TiVOsSi (F-43m) | PBE | cell volume: 223.2 Å³ | number of atoms in the cell: 16
NaHfSe₂ (P3̄m1, trigonal) | r2SCAN | cell volume (Z = 1): 89.16 Å³
Pt | PBE | cell volume (4 atoms): 62.49 Å³
TiIrCu (Cmcm, orthorhombic) | r2SCAN | cell volume: 173.5 Å³ | number of atoms in the cell: 12
Ti6In6P2N (C2/m) | PET-OMat-S (machine-learned potential) | cell volume: 582.0 Å³ | number of formula units Z: 2
Ge₃SeTe₂ (P3m1, trigonal) | vdW-DF-C09 | cell volume (6 atoms): 155.6 Å³
Cu₃Si₃B₂ (P1, triclinic) | r2SCAN | cell volume (48 atoms): 613.4 Å³
WMoO₄ (R3m, rhombohedral) | rVV10 | cell volume (hexagonal axes): 209.2 Å³ | number of formula units Z: 3 | volume per atom: 11.62 Å³